DFT results

Ga3AlAs4 in Amm2 | r²SCAN | unit cell volume: 366.6 Å³ | number of formula units Z: 2
KBC5 in Pmm2 | HSE | unit cell volume (Z = 2): 178.2 Å³ | volume per atom: 12.73 Å³
S4Si in #116 | r²SCAN | unit cell volume (Z = 2): 390.5 Å³
Ca5Sn3O in I4/mcm | r²SCAN | unit cell volume: 1012 Å³ | number of atoms in the cell: 36
Nb8V in #139 | GFN1-xTB (tight binding) | unit cell volume: 321.1 Å³ | number of atoms in the cell: 18
CaCO in I4mm | GGA-PBEsol | unit cell volume (6 atoms): 79.15 Å³
AlAsHNa in #186 | GGA-PBEsol | unit cell volume (8 atoms): 147.9 Å³
Cd3Mg4MnS4Te4 in #8 | MACE-MPA-0+D3(BJ) (machine-learned potential) | unit cell volume (32 atoms): 899.9 Å³
AsCuLi2 in #194 | GGA-PBEsol | unit cell volume: 116.6 Å³ | number of atoms in the cell: 8
Ga2MgPt4Sc in #38 | r²SCAN | unit cell volume: 260.3 Å³ | number of formula units Z: 2
wurtzite-derived Zn2SbN3 in Cmc21 | WC | unit cell volume: 313.1 Å³ | number of atoms in the cell: 24 | volume per atom: 13.05 Å³
cubic Co3O4 | r2SCAN+D4 | unit cell volume (Z = 8): 517.4 Å³ | volume per atom: 9.240 Å³
Na2Pb2S3 in #12 | PET-OMAD-S (machine-learned potential) | unit cell volume: 396.8 Å³ | number of formula units Z: 2
ordered Cd0.5Zn0.5Se2C2N2 in #82 | r²SCAN | unit cell volume (28 atoms): 618.2 Å³
K4Te4Zr in #14 | r²SCAN | unit cell volume (36 atoms): 1587 Å³ | volume per atom: 44.09 Å³
Na2InGaH4 in Amm2 | PET-OMat-S (machine-learned potential) | unit cell volume (16 atoms): 269.4 Å³